Ga₆NiCe [P4/mmm]; DFT-r2SCAN; distance to the convex hull 0.0 meV per atom; cohesion energy 3.70 eV/atom; DOS at the Fermi level 0.38 per eV per atom; bare Sommerfeld coefficient 7.28 mJ/(mol K²); crystal density 7.24 g/cm3
Na2Ti4O9 [C2/m]; r2SCAN, quasi-harmonic to first order, at constant pressure, with the electrons' part, if any; r2SCAN isobaric heat capacity at 300 K 290 J/(mol K)
CuRh₃Cr₂ [P4/mmm]; DFT-r2SCAN; cohesion energy 4.62 eV/atom; DOS at the Fermi level 0.89 per eV per atom; bare Sommerfeld coefficient 12.54 mJ/(mol K²); crystal density 9.94 g/cm3
Zn₆Pd₃Sr₂ [P-62m]; DFT-r2SCAN; distance to the convex hull 79 meV per atom; cohesion energy 2.67 eV/atom; DOS at the Fermi level 0.39 per eV per atom; bare Sommerfeld coefficient 10.0 mJ/(mol K²); crystal density 6.83 g/cm3
Zn₃CuBa₂Ge₄ [P-4m2]; DFT-r2SCAN; distance to the convex hull 45 meV per atom; cohesion energy 3.18 eV/atom; DOS at the Fermi level 0.30 per eV per atom; bare Sommerfeld coefficient 7.0 mJ/(mol K²); crystal density 6.47 g/cm3
Fe₅Nb₂TaB₂ [P4/mbm]; DFT-r2SCAN; distance to the convex hull 154 meV per atom; cohesion energy 5.87 eV/atom; DOS at the Fermi level 0.33 per eV per atom; bare Sommerfeld coefficient 7.9 mJ/(mol K²); crystal density 9.67 g/cm3; formation energy with SOC -0.216 eV/atom
hcp Pd; PBEsol+DMFT; γ 7.917 mJ/(mol K²) [observed: Pd (fcc, Fm-3m): Sommerfeld coefficient 9.36 mJ/(mol K²)]
CdNiZr [Cmcm]; DFT-r2SCAN; distance to the convex hull 0.0 meV per atom; cohesion energy 4.17 eV/atom; DOS at the Fermi level 0.39 per eV per atom; bare Sommerfeld coefficient 2.79 mJ/(mol K²); crystal density 8.11 g/cm3
RuFe₃Ca₂Si₂P₂ [C2]; PBEsol+DMFT; γ 23.40 mJ/(mol K²)
Ni3Rh [I4/mmm]; DFT-r2SCAN; distance to the convex hull 2 meV per atom; cohesion energy 4.85 eV/atom; DOS at the Fermi level 1.09 per eV per atom; bare Sommerfeld coefficient 10.24 mJ/(mol K²); crystal density 10.06 g/cm3
Ni4AgSe8 [F-43m]; PBEsol+DMFT; γ 23.57 mJ/(mol K²)
SrGeOSe₂ [P2₁2₁2₁]; DFT-r2SCAN; lattice vibrational entropy at 50 K 26.5 J/(mol K); lattice vibrational entropy at 100 K 67.5 J/(mol K); lattice vibrational entropy at 200 K 128.5 J/(mol K); lattice vibrational entropy at 298 K 170.5 J/(mol K); lattice vibrational entropy at 600 K 251.5 J/(mol K); lattice vibrational entropy at 1000 K 313.5 J/(mol K)
Zn₈Au [I4/mmm]; DFT-r2SCAN; distance to the convex hull 47 meV per atom; cohesion energy 1.72 eV/atom; DOS at the Fermi level 0.30 per eV per atom; bare Sommerfeld coefficient 6.39 mJ/(mol K²); crystal density 9.15 g/cm3; formation energy with SOC -0.038 eV/atom
Au₆Zr₂Hf [C2/m]; DFT-r2SCAN; distance to the convex hull 47 meV per atom; cohesion energy 4.83 eV/atom; DOS at the Fermi level 0.46 per eV per atom; bare Sommerfeld coefficient 9.81 mJ/(mol K²); crystal density 15.1 g/cm3; formation energy with SOC -0.608 eV/atom
CoCuRbSe₃ [P2₁/m]; DFT-r2SCAN; distance to the convex hull 54 meV per atom; cohesion energy 3.39 eV/atom; DOS at the Fermi level 0.50 per eV per atom; bare Sommerfeld coefficient 7.14 mJ/(mol K²); crystal density 5.41 g/cm3
GaTi₃ [Pmmn]; DFT-r2SCAN; distance to the convex hull 3 meV per atom; cohesion energy 4.57 eV/atom; DOS at the Fermi level 0.67 per eV per atom; bare Sommerfeld coefficient 6.28 mJ/(mol K²); crystal density 5.45 g/cm3